DFT results

At the r²SCAN level, CrScO$_{3}$ [#161] shows a maximum altermagnetic spin splitting of 0.12 eV and a stabilization energy of the best altermagnetic state over the best non-altermagnetic state of 2.8 meV per magnetic atom.
According to r2SCAN+U, CaMnO3 [Imma] has a maximum altermagnetic spin splitting of 0.30 eV and a stabilization energy of the best altermagnetic state over the best non-altermagnetic state of 1.4 meV per magnetic atom.
At the r2SCAN+U level, TiVO3 [R3c] shows a maximum altermagnetic spin splitting of 0.13 eV and a stabilization energy of the best altermagnetic state over the best non-altermagnetic state of 16.4 meV per magnetic atom.
At the r²SCAN level, FeNaO$_{2}$ [#122] shows a maximum altermagnetic spin splitting of 0.10 eV and a stabilization energy of the best altermagnetic state over the best non-altermagnetic state of 89.9 meV per magnetic atom.
At the r²SCAN level, PtMnO$_{4}$ [#43] shows a maximum altermagnetic spin splitting of 0.38 eV, an average altermagnetic spin splitting of 0.061 eV and a stabilization energy of the best altermagnetic state over the best non-altermagnetic state of 3.3 meV per magnetic atom.
According to r²SCAN, Mn$_{2}$CuKF$_{6}$ [#155] has a maximum altermagnetic spin splitting of 0.02 eV and a stabilization energy of the best altermagnetic state over the best non-altermagnetic state of 11.2 meV per magnetic atom.
At the r²SCAN level, Pd$_{2}$CsF$_{6}$ [#74] shows a maximum altermagnetic spin splitting of 0.19 eV, an average altermagnetic spin splitting of 0.032 eV and a stabilization energy of the best altermagnetic state over the best non-altermagnetic state of 18.3 meV per magnetic atom.
At the r2SCAN+U+rVV10 level, MnMgF$_{4}$ [#109] shows a maximum altermagnetic spin splitting of 0.26 eV, an average altermagnetic spin splitting of 0.061 eV and a stabilization energy of the best altermagnetic state over the best non-altermagnetic state of 4.3 meV per magnetic atom.
According to r2SCAN+rVV10, Bi$_{2}$AgMnLi$_{3}$ [#24] has a maximum altermagnetic spin splitting of 0.28 eV, an average altermagnetic spin splitting of 0.057 eV and a stabilization energy of the best altermagnetic state over the best non-altermagnetic state of 13.1 meV per magnetic atom.